Simulation summary

Pt-Fe-Al compound Pt₂FeAl [Pmmn] by r²SCAN → Fe-site μ_spin magnitude (incl. SOC) 3.27 μ_B
V-Pt-Zn compound V₄Pt₅Zn [P4/mmm] by r²SCAN → V-site μ_spin magnitude (incl. SOC) 1.16 μ_B
H4 I5 U1 [I4] by r2SCAN+rVV10 → U-site μ_spin magnitude (incl. SOC) 1.28 μ_B
MnRhPtCu [Pmmm] by r²SCAN → Mn-site μ_spin magnitude (incl. SOC) 3.86 μ_B
barium iron iodide BaFeI₄ [I4₁22] by r2SCAN+U+rVV10 → Fe-site μ_spin magnitude (incl. SOC) 3.58 μ_B
Mn3 O24 P6 Sn2 V1 [R3] by r2SCAN+U → V-site μ_spin magnitude (incl. SOC) 0.80 μ_B, net spin magnetic moment including spin–orbit interaction 14.00 μB per formula unit
lithium silver rhenium chloride Li₂AgReCl₈ [P2/m] by r2SCAN+rVV10 → Ag-site μ_spin magnitude (incl. SOC) 0.23 μ_B, Re-site μ_spin magnitude (incl. SOC) 1.55 μ_B
thallium silver fluoride Tl₂AgF₈ [C2/m] by r²SCAN → Ag-site μ_spin magnitude (incl. SOC) 0.54 μ_B
rubidium iron tantalum selenide RbFeTaSe₃ [P2₁/m] by r²SCAN → Fe-site μ_spin magnitude (incl. SOC) 2.78 μ_B, Ta-site μ_spin magnitude (incl. SOC) 0.48 μ_B
YCmSe3 [Cmcm] by r2SCAN+rVV10 → size of the spin moment μ_S per curium atom with spin-orbit interaction included 6.60 μ_B
C₁₆H₁₆Au₂Cl₄CuN₁₀ [C2/m] by r2SCAN+rVV10 → Cu-site μ_spin magnitude (incl. SOC) 0.68 μ_B
At1 Br5 Cs2 Nb1 [Fmm2] by r2SCAN+rVV10 → Nb-site μ_spin magnitude (incl. SOC) 0.69 μ_B
F1 O5 Rb1 U2 [P4/mmm] by r2SCAN+U → U-site μ_spin magnitude (incl. SOC) 0.86 μ_B
Ti-V-Au compound Ti₂VAu [P4₂/mmc] by r²SCAN → V-site μ_spin magnitude (incl. SOC) 1.63 μ_B
thallium cobalt indium chloride TlCoInCl₆ [C2] by r2SCAN+U+rVV10 → Co-site μ_spin magnitude (incl. SOC) 2.68 μ_B
rubidium calcium uranium selenide Rb₃Ca₂USe₆ [C2/m] by r2SCAN+rVV10 → U-site μ_spin magnitude (incl. SOC) 1.22 μ_B
sodium chromium hafnium sulfide NaCrHfS₄ [P2/m] by r²SCAN → Cr-site μ_spin magnitude (incl. SOC) 2.77 μ_B
Tl2HgPuCl6 [R3] by r2SCAN+U → Pu-site μ_spin magnitude (incl. SOC) 3.69 μ_B, net spin magnetic moment including spin–orbit interaction 3.84 μB per formula unit
Ce2AuS4 [C2/m] by r2SCAN+rVV10 → Ce-site μ_spin magnitude (incl. SOC) 0.57 μ_B
MnSb2O4 [P42/mbc] by r2SCAN+U → Mn-site μ_spin magnitude (incl. SOC) 4.21 μ_B
thallium lead plutonium bromide Tl₂PbPuBr₈ [P2/m] by r2SCAN+rVV10 → Pu-site μ_spin magnitude (incl. SOC) 3.84 μ_B
CsTlCo2Br6 [C2/c] by r2SCAN+U+rVV10 → Co-site μ_spin magnitude (incl. SOC) 2.58 μ_B
Na4Pu3ZrS8 [R-3m] by r²SCAN → Pu-site μ_spin magnitude (incl. SOC) 4.64 μ_B, Zr-site μ_spin magnitude (incl. SOC) 0.26 μ_B, net spin magnetic moment including spin–orbit interaction 15.54 μB per formula unit
thorium uranium oxide ThU₈O₁₈ [P1̄] by r2SCAN+U → U-site μ_spin magnitude (incl. SOC) 1.58 μ_B
ZrFeIrGa [F-43m] by r²SCAN → Fe-site μ_spin magnitude (incl. SOC) 2.59 μ_B
Am1 K1 O4 P1 [Pnma] by r²SCAN → Am-site μ_spin magnitude (incl. SOC) 6.19 μ_B
cesium gadolinium silver telluride CsGd₂Ag₃Te₅ [Cmcm] by r2SCAN+rVV10 → Gd-site μ_spin magnitude (incl. SOC) 6.99 μ_B
VMoPt2 [Cmmm] by r²SCAN → V-site μ_spin magnitude (incl. SOC) 1.31 μ_B, Mo-site μ_spin magnitude (incl. SOC) 0.34 μ_B
Mn2Pd3Sn [C2/m] by r²SCAN → Mn-site μ_spin magnitude (incl. SOC) 4.16 μ_B
potassium cerium hafnium selenide K₄Ce₃HfSe₈ [R3̄m] by r2SCAN+rVV10 → Ce-site μ_spin magnitude (incl. SOC) 1.06 μ_B, Hf-site μ_spin magnitude (incl. SOC) 0.19 μ_B, net spin magnetic moment including spin–orbit interaction 3.84 μB per formula unit
Pb2IrO6 [Pnnm] by r²SCAN → Ir-site μ_spin magnitude (incl. SOC) 0.45 μ_B
chromium tantalum sulfide CrTa₂S₆ [C2/m] by r2SCAN+rVV10 → Cr-site μ_spin magnitude (incl. SOC) 3.01 μ_B